RbSr<sub>2</sub>BiO<sub>5</sub> (P2<sub>1</sub>/c) by r2SCAN+rVV10 → I<sub>IR</sub> of the most intense line 526 km/mol per formula unit, total integrated infrared absorption intensity per unit volume 29.73 km/mol per Å³, IR intensity ratio I<sub>max</sub>/ΣI 11 %, highest zone-centre vibrational wavenumber excluding the longitudinal-optical (LO) shift 572 cm^-1